First-principles data

1. Tl(10-11) [P6_3/mmc]/HfO2(11-1) [P2_1/c] interface: r²SCAN+rVV10 shortest distance across 2.49 Å, interface dipole -0.22 eV
2. sodium lithium mercury fluoride NaLi2HgF8 (P2/m, #10): r2SCAN meta-GGA mean Bader charge (Na) 0.91 e, mean Bader charge (Li) 0.92 e, mean Bader charge (Hg) 1.83 e, mean Bader charge (F) -0.57 e
3. sodium calcium cerium telluride Na2CaCeTe4 (P2/m, #10): r²SCAN+rVV10 hole mass (at 12° from [101]) 1.1 m_e, hole mass (at 12° from [10−1]) 2.1 m_e, hole mass (along b) 2.1 m_e
4. Hf(SeO3)2 (R3), at 300 K: r²SCAN+rVV10 lattice thermal conductivity 1.9 W/(m K), isotopically pure lattice thermal conductivity 1.9 W/(m K), lattice thermal conductivity in 100 nm grains 1.5 W/(m K), lattice thermal diffusivity 0.94 mm²/s, isochoric heat capacity 2.06 MJ/(m³ K), heat capacity weighted anharmonic linewidth percent of frequency 6.0
5. mercury lead phosphide HgPbP14 (Pnma, #62), C substitutional on P (C_P), on the 4c site with fractional coordinates (0.09, 0.25, 0.39): r²SCAN with HSE06 band edges (remark: further charges may be stable) zero phonon line (electron capture at charge 0) 1.37 eV, relaxation energy (electron capture at charge 0) 0.23 eV, mean phonon energy (electron capture at charge 0) 46 meV, lower bound on the Huang Rhys factor (electron capture at charge 0) 5.0, classical barrier to nonradiative capture (electron capture at charge 0) 1.42 eV, emission peak if radiative (electron capture at charge 0) 1.14 eV
6. barium titanium phosphide Ba4TiP4 (P-43n, #218): r²SCAN+rVV10 energy above hull 0.0 meV/atom, cohesive energy 4.43 eV/atom, density 4.19 g/cm³
7. CaMg2(SO4)3 (P6_3/m, #176): r2SCAN meta-GGA mean Bader charge (Ca) 1.71 e, mean Bader charge (Mg) 1.79 e, mean Bader charge (S) 4.14 e, mean Bader charge (O) -1.48 e
8. niobium vanadium chloride NbVCl6 (I4/mmm, #139): r2SCAN meta-GGA (remark: not the ground state) highest zone-centre vibration of the computed cell 393.1 cm⁻¹, largest spin moment on one atom 2.431 μB
9. Pd2AuAl3 (P4/mmm), on the lattice of Pd2NiAl3: HSE06 hybrid DFT density of states within about 0.2 eV of the Fermi level 0.204 states/eV per atom
10. Sr2NI (R-3m, #166): r²SCAN+rVV10 energy above hull 0.0 meV/atom, cohesive energy 3.88 eV/atom, density 4.94 g/cm³, formation energy with spin-orbit coupling -1.343 eV/atom
11. cesium potassium lead fluoride CsKPbF6 (P312, #149): DFT (PBEsol) volume 23.6 Å³ per atom
12. glassy silicon aluminum oxide (Al/(Si+Al) = 0.46): a learned potential density 2.442 g/cm³, number density 72.881 atoms/nm³, mean coordination of the cations 4.109
13. NaSCN·2H2O (C2/c, #15), electron transport: HSE06 + spin-orbit coupling Seebeck coefficient at 300 K (doping 1e+18 per cm³) -439 μV/K, Seebeck coefficient at 300 K (doping 1e+19 per cm³) -249 μV/K, Seebeck coefficient at 300 K (doping 1e+20 per cm³) -94 μV/K, Seebeck coefficient at 300 K (doping 1e+21 per cm³) -48 μV/K
14. barium titanium sulfide Ba2TiS4 (P2_1/m, #11), (010) slab, S termination above Ba2TiS2, from the bulk band edges: r²SCAN+rVV10 surface ionization energy 6.11 eV
15. orthorhombic LaGaO3 (Pnma, #62), O vacancy (V_O), Wyckoff position 8d at (0.23, 0.54, 0.73), chemical potential limit that minimizes the defect formation energy: r²SCAN with HSE06 band edges (remark: further charges may be stable) formation energy with Fermi level at valence band top (charge +2) -4.75 eV, formation energy with Fermi level at valence band top (charge +1) -1.48 eV, formation energy with Fermi level at valence band top (charge 0) 1.93 eV, formation energy with Fermi level at valence band top (charge -1) 7.13 eV, formation energy with Fermi level at valence band top (charge -2) 12.27 eV
16. barium iridium gallium boride BaIr2GaB (I4mm, #107): r2SCAN meta-GGA wavelength (dip in reflectance) 470 nm, reflectance (dip in reflectance) 34 %
17. strontium lead manganese bromide Sr2PbMnBr8 (P2/m, #10): r²SCAN+U+rVV10 electron mass (along b) 0.53 m_e, electron mass (at 2° from c) 1.7 m_e, electron mass (at 2° from the normal to the bc plane) 17 m_e
18. Nb2Ru3Ga (Cmmm): r2SCAN meta-GGA reflectance (450 nm) 60 %, reflectance (550 nm) 58 %, reflectance (633 nm) 53 %, reflectance (650 nm) 53 %
19. barium gadolinium indium sulfide Ba2GdInS5 (Cmc2_1, #36): r²SCAN+rVV10 energy above hull 6 meV/atom, cohesive energy 5.01 eV/atom, density 4.89 g/cm³
20. Y3Mg2Au3Zn intermetallic (Amm2, #38): r2SCAN meta-GGA calculated band gap with spin-orbit coupling 0.00 eV
21. ruthenium nickel silicide Ru3NiSi2 (P-4m2, #115): SCAN+rVV10 formation energy -0.22 eV per atom
22. YMgPd intermetallic (P-62m, #189): r2SCAN meta-GGA superconducting temperature at other mu star (0.10) 3.6 K, superconducting temperature at other mu star (0.16) 1.8 K
23. Ta4NbCr intermetallic (P4/mmm, #123): r2SCAN meta-GGA plasma frequency 6.65 eV, rms Fermi velocity 5.16 ×10⁵ m/s, resistivity times mean free path 6.09 ×10⁻¹⁶ Ω m², lowest plasma frequency 4.44 eV, highest plasma frequency 7.51 eV, resistivity times mean free path along best axis 4.75 ×10⁻¹⁶ Ω m²
24. C11H19ClNNbOSi (P-1, #2): r²SCAN+rVV10 elastic constant (C11) 15.4 GPa, elastic constant (C12) 6.0 GPa, elastic constant (C13) 6.2 GPa, elastic constant (C22) 20.5 GPa, elastic constant (C23) 8.3 GPa, elastic constant (C33) 21.4 GPa
25. MgSc2Hf (R-3m): DFT-LDA density of states within about 0.2 eV of the Fermi level 1.389 states/eV per atom, mean Fermi velocity 1.812 10⁵ m/s
26. sodium iron oxide Na3FeO4 (P2/c, #13): r²SCAN+U formation energy -1.54 eV per atom
27. PrTeCl (P4/nmm, #129): r²SCAN+rVV10 volume 27.6 Å³ per atom
28. SrCuBiSb (P4/nmm): r²SCAN+rVV10 nearest neighbours (Cu–Sb) 2.63 Å, nearest neighbours (Bi–Bi) 3.17 Å, nearest neighbours (Sr–Sb) 3.38 Å
29. glassy SiZrBON (24.9 at.% Si, 7.5 at.% Zr, 3.2 at.% B, 54.1 at.% O and 10.3 at.% N): r²SCAN+rVV10 (remark: a learned potential made the glass; this method failed its lab check; its conductivities tend to be low) Allen-Feldman thermal conductivity (100 K) 0.384 W/(m K), Allen-Feldman thermal conductivity (150 K) 0.534 W/(m K), Allen-Feldman thermal conductivity (200 K) 0.639 W/(m K), Allen-Feldman thermal conductivity (250 K) 0.717 W/(m K), Allen-Feldman thermal conductivity (400 K) 0.857 W/(m K), Allen-Feldman thermal conductivity (500 K) 0.909 W/(m K)
30. RbCuFe(PO4)2 (P2_1/c, #14): r²SCAN+U nearest neighbours (P–O) 1.52 Å, nearest neighbours (Cu–O) 1.92 Å, nearest neighbours (Fe–O) 1.95 Å, nearest neighbours (Rb–O) 2.90 Å
31. glassy Si-Zr-Ge-O (cation ratio Si:Zr:Ge = 61:21:18): r²SCAN+rVV10 (remark: a learned potential made the glass; this method failed its lab check; its conductivities tend to be low) Allen-Feldman thermal conductivity (100 K) 0.380 W/(m K), Allen-Feldman thermal conductivity (150 K) 0.495 W/(m K), Allen-Feldman thermal conductivity (200 K) 0.571 W/(m K), Allen-Feldman thermal conductivity (250 K) 0.625 W/(m K), Allen-Feldman thermal conductivity (400 K) 0.725 W/(m K), Allen-Feldman thermal conductivity (500 K) 0.762 W/(m K)
32. cesium palladium chloride CsPdCl3 (Pm-3m, #221): r²SCAN+rVV10 formation energy -1.44 eV per atom